| Formula | Functional | Remark | ΔV$_{T}$ [V] | Added thickness [Å] | Energy per cation with respect to the bulk crystalline oxide [eV] |
|---|---|---|---|---|---|
| amorphous SiO$_{2}$/largely crystalline HfO$_{2}$ stack with an Ti–W oxide layer, 75% Ti and 25% W | DFT (r2SCAN) | a learned potential made the glass | -0.244 | 2.939 | 0.252 |